Computed values

La2Ti2O7 (P21), F on O's site, site 2a at 0.4 0.76 0.06 by r2SCAN with HSE06 band edges (remark: further charges may be stable) -> ZPL for capture of a valence-band hole (initial charge state 0) 3.99 eV, lattice relaxation energy for hole capture by the 0 charge state 0.76 eV, mean energy of the phonons coupled to hole capture by a centre of charge 0 78 meV, S (Huang–Rhys, lower bound) for h⁺ capture at q = 0 9.7, classical NMP hole-capture barrier (initial charge state 0) 3.44 eV, vertical emission energy for radiative hole capture by the 0 state 3.23 eV
monoclinic O8ScSe2V (No. 14), antisite vanadium on the scandium sublattice by r2SCAN with HSE06 band edges -> E_ZPL (electron capture, initial charge +1) 2.12 eV, E_rel (e⁻ capture at q = +1) 0.71 eV, average vibrational quantum for electron capture by a centre of charge +1 76 meV, lower bound on the Huang–Rhys factor S for electron capture in charge state +1 9.4, classical ΔE_b for nonradiative electron capture at charge +1 0.70 eV, PL peak position for radiative electron capture by the +1 charge state 1.41 eV